DFT results

| formula | symmetry | method | result |
|---|---|---|---|
| Al2Y6CO | Fm-3m, #225 | r2SCAN | volume of the unit cell 884.0 Å³; number of atoms in the cell 40; volume per atom 22.10 Å³ |
| Cu2Bi3Sb3O14 | R-3m, #166 | r2SCAN | volume of the unit cell (hexagonal axes) 838.2 Å³; number of atoms in the cell 66 |
| BiBaPo2Te | P4/nmm, #129 | rev-vdW-DF2 | volume of the unit cell (10 atoms) 376.3 Å³ |
| Fe2SbSe3 | Pm, #6 | r2SCAN | volume of the unit cell (Z = 1) 121.6 Å³ |